DFT results

NaTl2V3F12 (R-3m); r2SCAN+U; electron effective mass: 5.20 electron masses
In3 K1 Pd2 (Cmcm, no. 63); r2SCAN+rVV10; formation energy: -0.43 eV per atom
Cd2 O1 S1 (Cmc2$_1$, no. 36); r2SCAN meta-GGA; electron effective mass: 0.13 electron masses
S3 Sb1 Tl3 (R3m, no. 160), point defect V$_\text{S}$; r2SCAN+rVV10 with HSE06 band edges (remark: further charges may be stable); zero phonon line (hole capture at charge 0): 1.01 eV; relaxation energy (hole capture at charge 0): 0.34 eV; mean phonon energy (hole capture at charge 0): 20 meV; lower bound on the Huang Rhys factor (hole capture at charge 0): 17.1; classical barrier to nonradiative capture (hole capture at charge 0): 0.33 eV; emission peak if radiative (hole capture at charge 0): 0.67 eV
Ba2 Bi1 O6 Ta1 (R$\bar{3}$, no. 148); r2SCAN meta-GGA; mean phonon frequency (Ba): 92 cm-1; mean phonon frequency (Bi): 104 cm-1; mean phonon frequency (Ta): 173 cm-1; mean phonon frequency (O): 332 cm-1
Ga1 Mn1 S4 Sc1 (Pnma, no. 62), gap: HSE06, wavelength: 589, thickness: 500; r2SCAN with independent particles and HSE06's gap, at 589 nm; refractive index at 589 nm, if that lies below the direct gap: 2.64; birefringence at 589 nm, if that lies below the direct gap: 0.120
Y4GeS4 (C2/m); r2SCAN meta-GGA; volume: 25.3 Å³ per atom
Ir3 V1 Zr2 (P6$_3$/mmc, no. 194); r2SCAN meta-GGA; formation energy: -0.86 eV per atom
Hf1 Ni1 Zr1 (Fddd, no. 70); r2SCAN meta-GGA; reflectance (450 nm): 55 %; reflectance (550 nm): 61 %; reflectance (633 nm): 62 %; reflectance (650 nm): 62 %
Co3 Ni1 Si8 (Pm$\bar{3}$m, no. 221), dilute solid solution of arsenic; r2SCAN meta-GGA (remark: it replaces Si; with a chemical potential of -0.3 eV for the replaced atom); heat of solution from its element: 0.57 eV
Ca1 Pd1 Pt2 Si2 (P$\bar{3}$m1, no. 164); r2SCAN meta-GGA; elastic constant (C11): 241 GPa; elastic constant (C12): 125 GPa; elastic constant (C13): 77.9 GPa; elastic constant (C33): 115 GPa; elastic constant (C44): 45.5 GPa; elastic constant (C14): 23.7 GPa
CrIr3 (Pm-3m), +0.75% biaxial strain in the (110) plane; DFT (PBEsol) (remark: without LO-TO splitting); highest zone-center phonon: 187 cm⁻¹
Fe2 Ir1 Pt8 (C2/m, no. 12), 193Ir Mössbauer resonance; r2SCAN meta-GGA; isomer shift against Ir metal (Ir): -0.86 mm/s
Co1 Mn1 Ti4 (P2/m, no. 10); MACE-MPA-0 (machine-learned potential); volume: 14.3 Å³ per atom
Mo1 Se2 (P$\bar{6}$m2, no. 187), 0.5 GPa; HSE06+D3; onset of strong absorption (10 per μm): 2.127 eV; reflectance at 589 nm: 37.75 %; refractive index at 589 nm: 4.147; extinction coefficient at 589 nm: 0.394; refractive index at 193 nm: 2.192; extinction coefficient at 193 nm: 2.315; vs experiment: Mo1 Se2 (2H, P63/mmc) at ambient pressure: refractive index 4.8 (at 630 nm, Kramers-Kronig reflectivity)
Bi1 La1 O3 (R$\bar{3}$, no. 148); r2SCAN meta-GGA; mean on site force constant (La): 187 N/m; mean on site force constant (Bi): 211 N/m; mean on site force constant (O): 118 N/m
Nb1 O6 Pb1 Ta1 (P1, no. 1); DFT (PBEsol) (remark: doubtful: it relaxed to a cell whose proportions differ from the given one's by over 8%); volume: 14.7 Å³ per atom
Cs1 F6 Nb1 (R$\bar{3}$, no. 148), hole carriers; r2SCAN + SOC (remark: The holes are so heavy that they may hop rather than move in bands, which the calculation assumes); highest power factor over relaxation time (300 K): 5.7 ×10¹⁰ W/(m K² s); highest power factor over relaxation time (600 K): 5.6 ×10¹⁰ W/(m K² s); highest power factor over relaxation time (900 K): 5.3 ×10¹⁰ W/(m K² s)
Ag1 Cs4 F8 Rb3 (C2/m, no. 12); r2SCAN meta-GGA; energy above hull: 48 meV/atom; cohesive energy: 3.54 eV/atom; density: 4.62 g/cm³
(10$\bar{1}$0)-oriented Al2 Ge2 Yb1 surface (P$\bar{3}$m1, no. 164), top layer half a plane of Yb, then AlGe; r2SCAN meta-GGA; work function: 2.85 eV
Mo1 Zn1 Zr2 (P4/mmm, no. 123); r2SCAN meta-GGA; volume: 18.6 Å³ per atom
Cs2 Sc2 Se6 Ti1 (C2/m, no. 12); r2SCAN+rVV10; energy above hull: 24 meV/atom; cohesive energy: 4.55 eV/atom; density: 4.50 g/cm³
(100)-oriented cubic perovskite BaMoO$_3$ surface (Pm$\bar{3}$m, no. 221); RPBE; adsorption energy of O by RPBE: -0.95 eV
AlGaN$_2$ (100) [Pmc2$_1$] [wurtzite (11-20)]/GaP (110) [F$\bar{4}$3m] heterostructure; r2SCAN+rVV10 with HSE06 band edges; valence offset (film less substrate): -1.57 eV; conduction offset (film less substrate): 0.61 eV